[r2SCAN meta-GGA] SrPdAl (Pbcm): C11 = 74.2 GPa, C12 = 47.9 GPa, C13 = 23.6 GPa, C22 = 96.5 GPa, C23 = 59.8 GPa, C33 = 93.7 GPa
[r2SCAN meta-GGA] Zn2Cu5Rh (Pbam): Rh 4d contribution to N(EF) in states per eV per Rh atom = 0.49, Cu 3d contribution to N(EF) in states per eV per Cu atom = 0.096, Zn 3d contribution to N(EF) in states per eV per Zn atom = 0.008
[r2SCAN meta-GGA] Ni2Ca5As (I4/mcm): avg. Im ε_inter for λ from 800 to 2500 nm = 22
[MACE-MPA-0 (machine-learned potential)] Sc2MnNi2Sn (P-3m1) (remark: without LO-TO splitting): highest optical phonon frequency at Γ = 217 cm⁻¹
[MACE-MPA-0 (machine-learned potential)] Co8Ru (I4/mmm): formation enthalpy = 0.1 eV per atom
[HSE06 hybrid DFT] (10-10)-oriented Mo5Ta surface (P-3m1), film 7.7 angstroms in thickness: calculated VBM–CBM gap = 0.0 eV
[r²SCAN+U+rVV10] CrRb2CsCl6 (P2_1/c): ⟨q_Bader⟩(Cs) = 0.87 e, ⟨q_Bader⟩(Rb) = 0.87 e, ⟨q_Bader⟩(Cr) = 1.69 e, ⟨q_Bader⟩(Cl) = -0.72 e
[r2SCAN meta-GGA] NiYbB4 (Pbam): interband imaginary permittivity ε″ at 3 eV = 12, interband imaginary permittivity ε″ at 5 eV = 6.7
[r2SCAN meta-GGA] Sc2Ra2O5 (Pbam): energy above the convex hull = 21 meV per atom, cohesive energy (E_coh) = 6.12 eV per atom, mass per unit volume = 6.98 g/cm³, formation enthalpy with spin-orbit coupling = -3.323 eV per atom
[r2SCAN meta-GGA] K8(H6TeO6)(P8O24)·2H2O (P-1): energy above the convex hull = 26 meV per atom, cohesive energy (E_coh) = 4.54 eV per atom, mass per unit volume = 2.55 g/cm³, formation enthalpy with spin-orbit coupling = -1.990 eV per atom
[HSE06 hybrid DFT] Cu2TlCs2Cl6 (C2/m): calculated minimum direct band gap = 0.27 eV
[r²SCAN+U] Cu3GeCl2F6 (C2/m): volume per atom = 14 Å3/atom
[r2SCAN meta-GGA] GaIn2Ca7 (C2/c): first-neighbor distance r(Ca–Ga) = 3.13 Å, first-neighbor distance r(Ca–In) = 3.25 Å
[r2SCAN meta-GGA] Zn2ZrSi (P4/mmm): mass per unit volume = 6.585 g/cm³, average nearest-neighbor distance ⟨dNN⟩ = 2.764 Å, cell length a = 3.908 Å, unit-cell edge length c = 4.128 Å, mean bond length between the Zr site and its 12 nearest neighbours = 2.816 Å
[r2SCAN meta-GGA] Sc2La2BaO7 (P4_2/mnm): shear elastic modulus = 72 GPa, Young's modulus = 185 GPa
[r2SCAN meta-GGA] (001)-oriented Mo4SrBa3O16 surface (P1), top layer Ba, then O and O, from the bulk band edges: surface EA = 1.4 eV
[r2SCAN meta-GGA] Ni6CaSi4 (P-6m2): volume per atom = 12 Å3/atom
[r²SCAN+U] V4Mg2O9 (C2/c): mass per unit volume = 4.42 g/cm³
[RPBE] (201)-oriented SnPd6La surface (P4/mmm): RPBE-calculated oxygen adsorption energy ΔE_O* = 0.34 eV, ΔE_CO* (RPBE) = -1.34 eV, E_ads(O) − E_ads(CO) (RPBE) = 1.68 eV
[r²SCAN+rVV10] ThCuKSeS2 (Cmcm): electron effective mass mn* (density of states) = 1.2 mₑ, effective density of states in the conduction band at 300 K = 3.4e+19 per cm³, energy separation between the two lowest conduction bands = 0.13 eV, hole effective mass mh* = 1.2 mₑ, valence band DOS mass = 2.9 mₑ, valence band effective density of states Nv at 300 K = 1.2e+20 per cm³
[r2SCAN meta-GGA] Au3In on a Ge(110) substrate: specific interfacial energy = 0.38 J/m^2
[r2SCAN meta-GGA] ordered Hf0.5Ti0.5Ni (P2_1/m): cell length a = 5.152 Å, lattice constant b = 4.003 Å, unit-cell edge length c = 6.184 Å, mass per unit volume = 9.674 g/cm³, average nearest-neighbor distance ⟨dNN⟩ = 2.532 Å, conventional unit cell angle β = 112.3 deg
[r2SCAN meta-GGA] Rh4Ni2Sc2B (I4/mmm): saturation magnetization = 0.18 T, spin polarization of the density of states at the Fermi level = -41 %
[r2SCAN meta-GGA] Ru2NpSi2 (I4/mmm): absolute local spin moment on Np including SOC = 3.43 μ_B